Computed values

Crystal & Symmetry & System & Theory & Remark & Result & expt. \\
\hline
SrCu$_2$Ge$_2$ & I4/mmm & - & GGA-PBEsol & without LO-TO splitting & top optical phonon 214 cm-1 & - \\
Ni2In-type BaF$_2$ & - & - & HSE06 hybrid DFT & - & computed band gap 7.94 eV & BaF2 (phase not stated): band gap 10.75 eV (4.2 K, direct, from n = 1, 2 exciton series extrapolation, exciton series in ε2) \\
ZrRuPtSi$_2$ & I$\bar{4}$m2 & in the unit cell of ZrRuNiSi$_2$ & r2SCAN meta-GGA & - & mean distance to the nearest neighbour 2.421 Å; mean distance from the Pt site to its 4 nearest neighbours 2.342 Å & - \\
Eu3(PO4)2 & R-3m & - & GGA-PBE & - & volume 30.0 Å³/atom & - \\